Computed values

crystal	symmetry	case	method	remark	result
Ta₂Cr₃Co	R3̄m	-	r2SCAN	-	shear modulus of elasticity 85.7 GPa; Young's modulus E 229 GPa; negative ratio of transverse to axial strain 0.34; mass per unit volume 11.8 g/cm³; bulk modulus 235 GPa; universal elastic anisotropy index 0.38
Sr₂PtNi₃	R3̄m	-	MACE-MPA-0 (machine-learned potential)	-	Voigt–Reuss–Hill shear modulus 37.31 GPa; Young's modulus (Voigt–Reuss–Hill average) 97.87 GPa; C11 135.9 GPa; C12 57.14 GPa; C13 63.35 GPa; C33 140.8 GPa
SrCa₅Ge₂O₂	I4/mmm	-	PBEsol	-	bulk elastic modulus 61 GPa
eta8-Cu₅Sn₄	-	-	r2SCAN	-	density of states at the Fermi level 0.32 per eV per atom
double perovskite Ba₂YSbO₆	-	Mg_Y center, growth conditions giving the lowest defect formation energy	r2SCAN with HSE06 band edges	-	formation energy at the VBM for charge state 0 0.98 eV; formation energy at the VBM for charge state -1 1.82 eV
rhombohedral Bi2Te3	R-3m	electrons	r2SCAN+SOC	The undoped crystal's own electrons and holes change the coefficient by 10 μV/K or more up to 10¹⁹ per cm³ at 300 K, up to 10¹⁹ at 600 K and up to 10²⁰ at 900 K, and the second set's often at heavier doping and lower temperature too. Those values, of which some even have their sign reversed, hang on the gap, and on giving electrons and holes the same relaxation time. r2SCAN usually makes a gap too narrow. HSE06 gives these bands a gap of 0.09 eV	S (600 K, doping 1e+19 cm⁻³) -40 uV/K; S (600 K, doping 1e+20 cm⁻³) -96 uV/K
TiTeSe	P3m1	-	r2SCAN+rVV10	-	EFG tensor eigenvalue V_zz for Se 0.11 ×10²¹ V/m²; Se quadrupolar asymmetry parameter η_Q 0.00
Mg₂InVN₄	Pmn2₁	-	r2SCAN	-	E_f -0.89 eV atom⁻¹
a-Si₂Y₂O₇/4H-SiC stack	-	-	r2SCAN with hybrid band edges	a learned potential made the glass; this method failed a lab check: barrier for electrons	electron tunneling barrier 1.427 eV
SrSn (010) (Cmcm)/ThIr₅ (112̄1) (P6/mmm) stack	-	-	r2SCAN+rVV10	-	interfacial work of separation 2.40 J/m2; shortest interatomic distance across the interface 2.70 angstrom; work function of SrSn minus that of ThIr₅ -2.38 eV
amorphous Ge22Si14Se52Te12	-	-	r2SCAN with HSE06's shift	a learned potential made the glass; this method failed a lab check: Tauc gap, between like materials	calculated optical band gap E_g from the Tauc plot 1.345 eV
GdSnN	P4/nmm	pressurized to 1 GPa	r2SCAN	-	lowest optical phonon frequency at Γ (imaginary shown as negative) 31.76 cm-1